1. phenakite-type Be$_2$GeO$_4$, $\mathrm{N_{O}}$ center: r²SCAN, against HSE06's band edges defect donor level below the conduction band edge 4.86 eV, defect acceptor level above the valence band edge 3.60 eV, depth of the deepest nitrogen defect level 2.61 eV